Calculated properties

crystal	space group	case	method	remark	result
m-ZrO2	-	silicon-magnesium pair (Si_Zr–Mg_Zr)	r2SCAN	some electrons of Mg_Zr–Si_Zr(-3) may be the host's own	E(-2/-3) - E_VBM 4.21 eV
monoclinic Ca2PbMgBr8	P2/m	-	r2SCAN+rVV10	-	energy separation between the two highest valence bands 0.46 eV
monoclinic Sr2Ti6O11N2	Cm	-	r2SCAN	signs depend on the cell's orientation	piezoelectric strain coefficient d11 -2.1 pC/N; piezoelectric strain coefficient d12 2.2 pC/N; piezoelectric strain coefficient d13 -5.3 pC/N; piezoelectric strain coefficient d15 6.0 pC/N; piezoelectric strain coefficient d24 4.9 pC/N; piezoelectric strain coefficient d26 -8.5 pC/N
tetragonal NiMgZn5	P4/mmm	-	mBEEF	-	calculated band gap Eg 0.00 eV
monoclinic Sr3TiMo2O9	C2	-	r2SCAN+U	-	⟨V_Bader⟩(Sr) 16.1 Å3; ⟨V_Bader⟩(Ti) 6.7 Å3; ⟨V_Bader⟩(Mo) 9.9 Å3; ⟨V_Bader⟩(O) 12.7 Å3
tetragonal Ti2Ni9Ge	P4/mmm	-	r2SCAN	-	principal EFG component Vzz at the Ti site 0.41 ×10²¹ V/m²; Ti quadrupolar asymmetry parameter ηQ 0.00; Ti NQCC (absolute value) 2.46 MHz; maximum titanium nuclear quadrupole resonance (NQR) frequency 0.526 MHz; principal EFG component Vzz at the Ge site 0.64 ×10²¹ V/m²; Ge quadrupolar asymmetry parameter ηQ 0.00
tetragonal LaHf2Rh2	I4/mmm	-	r2SCAN	-	mean ε2 over 800–2500 nm (interband only, no Drude term) 29
rhombohedral Zr3Fe8Ir	R3m	-	r2SCAN	-	absolute local spin moment on Ir including SOC 0.81 Bohr magnetons; net spin magnetisation including spin-orbit coupling 17.91 μB per formula unit
cubic W6RhNi	Pm-3	-	PBEsol	without LO-TO splitting	top zone-centre optical mode 270 1/cm
cubic Li2MgIn(110) surface	Fm-3m	7.0 Å film	rMS-RPBEl	-	work function 3.62 eV
rhombohedral MgAl2S4	R-3m	-	HSE06+D3	-	net spin moment 0.00 μB/atom
monoclinic RhCo3Pt2	P2/m	-	TASK	-	density of electronic states g(E) within roughly 0.2 eV on either side of the Fermi level 0.997 states/eV per atom; spin polarization around the Fermi energy -72.79 %; maximum local spin moment 2.215 Bohr magnetons